{"formula": "2H-GaAs", "case": "carriers: holes, per-atom: 0.1", "xc": "r²SCAN", "superconducting temperature with 0.1 holes per atom in r2SCAN [K]": 0.0, "superconducting temperature by anisotropic theory with 0.1 holes per atom in r2SCAN [K]": 0.0, "electron-phonon coupling λ with 0.1 holes per atom in r2SCAN": 0.29, "logarithmic mean energy of the phonons that couple with 0.1 holes per atom in r2SCAN [meV]": 16.1}